HSE06 gives the neutral As self-interstitial (As_i) in In3PAs2 [P-3m1, trigonal] (24-atom supercell) (remark: doubtful: a label or description may not fit the structure that was computed) a density of states within about 0.4 eV of the Fermi level of 0.282 states/eV per atom.
HSE06 gives a neutral C monovacancy (VC) (site 1 of 4) in Hf6TiC7 [R-3m, rhombohedral] (42-atom supercell) a density of states within about 0.4 eV of the Fermi level of 0.116 states/eV per atom.